{"formula": "AcMo(PO4)2", "sg": "P-3", "xc": "r2SCAN+U", "hull distance [meV per atom]": 17, "calculated density [g/cm3]": 5.37, "spin-orbit-corrected formation energy per atom [eV per atom]": -2.865}
{"formula": "SrAg4In8", "sg": "I4/mmm", "xc": "r2SCAN meta-GGA", "formation enthalpy [eV per atom]": -0.18}